Simulation summary

## Ga₂ZnTe₄ (P4̄2m, no. 111)
r2SCAN with spin–orbit coupling results
SO split-off energy: 0.82 eV
spin-orbit-induced spin splitting in the valence band: 0.00 meV
α (VB spin splitting): 0.19 eV Å
conduction-band spin splitting Δ_c: 37 meV
linear spin-splitting coefficient of the conduction band: 0.85 eV Å